Li3Al3SiO8 in R-3m | DFT (r2SCAN) | electron effective mass in the ab plane 0.44 m_0 | electron effective mass along c 0.60 m_0
Nb3Au–ZnTe(110) interface | r2SCAN with HSE06 band edges (remark: this method failed its lab check) | φBn 0.95 eV | φBp 1.01 eV
Si4C3Ge in P-43m | DFT-PBEsol (remark: metallic, and in good metals electrons carry most of the heat; the lattice part leaves out scattering by electrons, so may be too high) | lowest ω_opt(Γ) (< 0 if imaginary) 196.2 1/cm | directionally averaged lattice thermal conductivity κL at 300 K 67.31 W/mK | κl,avg (300 K, no isotope scattering) 78.60 W/mK
CaNi6Sb4 in P-6m2 | DFT (r2SCAN) | Re εr at 633 nm wavelength 0.44 | imaginary part of the relative permittivity at 633 nm 13
SrMg2In2 in I4/mmm | DFT (r2SCAN) | closest In–In contact distance 2.83 Å | shortest Mg–In bond length 2.94 Å | shortest Sr–In bond length 3.61 Å
Co2ZnGe in Fm-3m | DFT (r2SCAN) | d(log moment)/d(log volume) 2.49 | bulk modulus under hydrostatic loading 185 GPa
CaZnTi2O6 in C2/c, hole-type charge carriers | r2SCAN + spin-orbit coupling | Seebeck coefficient at 600 K and a carrier concentration of 1e+18 cm⁻³ 758 uV/K | Seebeck coefficient at 600 K and a carrier concentration of 1e+19 cm⁻³ 560 uV/K | Seebeck coefficient at 600 K and a carrier concentration of 1e+20 cm⁻³ 362 uV/K | Seebeck coefficient at 600 K and a carrier concentration of 1e+21 cm⁻³ 174 uV/K
SrLaMnWO6 in I-4 | r2SCAN+U (remark: has imaginary modes; without LO-TO splitting) | highest phonon wavenumber at q = 0 (without LO–TO splitting) 803 1/cm
Mn2Sn3O8(100) surface in C2/m, 10.0 Å thick | HSE12s | largest atomic spin magnetic moment 4.407 μ_B
a-TiWSiNbOx (Ti:W:Si:Nb = 51:22:15:12) | r2SCAN+rVV10 (remark: a learned potential made the glass) | cv (harmonic, 100 K) 0.197 J/(g K) | cv (harmonic, 150 K) 0.302 J/(g K) | cv (harmonic, 200 K) 0.384 J/(g K) | cv (harmonic, 250 K) 0.448 J/(g K) | cv (harmonic, 300 K) 0.497 J/(g K) | cv (harmonic, 400 K) 0.563 J/(g K)
Ca3NbO6 in Cmc21 | DFT (r2SCAN) | shear modulus 33 GPa | E 86 GPa
ZnIn2SnO6 in R3 | Boltzmann equation in the hybrid HSE06 | off-diagonal fraction κOD/κL at 300 K from phonon Boltzmann transport at the HSE06 level 5.24 % | κph anisotropy ratio (max/min, 300 K, HSE06-BTE) 1.09 | HSE06 lattice thermal conductivity along the least conductive direction at 300 K 5.83 W/mK | phonon ⟨Γ/ω⟩ at 300 K (HSE06, BTE) 2.22 % | average lattice thermal conductivity at 300 K from the Boltzmann transport equation (HSE06) 6.20 W/mK
AuCu3-type YPt3 | SCAN | cell length a 4.064 Å [experiment: a = 4.075 Å (ordered Cu3Au type)]
MnRuO3(SO4) in P-3 | r2SCAN+U+rVV10 | E_form -1.4 eV per atom
cubic ZnGa2O4(110) on an orthorhombic LaInO3(001) substrate | r2SCAN+rVV10 with HSE06 band edges | valence band offset Ev(ZnGa2O4) − Ev(LaInO3) -0.79 eV | conduction band offset Ec(ZnGa2O4) − Ec(LaInO3) -0.72 eV
Fe2RhPd2 in C2/m | DFT (r2SCAN) | principal EFG component Vzz at the Fe site -2.38 ×10²¹ V/m² | iron electric field gradient (EFG) asymmetry parameter 0.66 | principal EFG component Vzz at the Rh site -3.59 ×10²¹ V/m² | rhodium electric field gradient (EFG) asymmetry parameter 0.46 | principal EFG component Vzz at the Pd site -1.73 ×10²¹ V/m² | palladium electric field gradient (EFG) asymmetry parameter 0.51